Computed values

When rock-salt MnO in Fm-3m (bands: r2scan) is calculated with r2SCAN, the W (frontier d-orbital bandwidth) is 4.89 eV, the dominant hopping parameter t for the frontier d bands is 0.292 eV and the spread of the on-site energies of the frontier d orbitals is 1.97 eV.